Calculated properties

[Boltzmann equation in PET-MAD, on a structure that the potential relaxed and DFT didn't] In4MgP4Te in R3m, temperature: 300: κC/(κP + κC) at room temperature (phonon BTE, ML potential) = 0.53 %, proportion of heat-carrying phonon scattering due to 4-phonon interactions at room temperature (Peierls-Boltzmann equation, machine-learning force field) = 16.7 %, κ-weighted median phonon MFP (MLIP, BTE, 300 K) = 224.1 nm, lattice thermal conductivity along the a axis at room temperature from the Boltzmann transport equation with a machine learning interatomic potential = 20.73 W m⁻¹ K⁻¹, κL along b at room temperature (BTE, MLIP) = 20.73 W m⁻¹ K⁻¹, c-axis phonon thermal conductivity κph at room temperature (Boltzmann transport equation, MLFF) = 12.84 W m⁻¹ K⁻¹
[Boltzmann equation in PET-MAD, on a structure that the potential relaxed and DFT didn't] AgIn2NaSe4 in R-3m, temperature: 300: κC/(κP + κC) at room temperature (phonon BTE, ML potential) = 33.29 %, proportion of heat-carrying phonon scattering due to 4-phonon interactions at room temperature (Peierls-Boltzmann equation, machine-learning force field) = 15.4 %, κ-weighted median phonon MFP (MLIP, BTE, 300 K) = 2.3 nm, lattice thermal conductivity along the a axis at room temperature from the Boltzmann transport equation with a machine learning interatomic potential = 1.10 W m⁻¹ K⁻¹, κL along b at room temperature (BTE, MLIP) = 1.10 W m⁻¹ K⁻¹, c-axis phonon thermal conductivity κph at room temperature (Boltzmann transport equation, MLFF) = 0.52 W m⁻¹ K⁻¹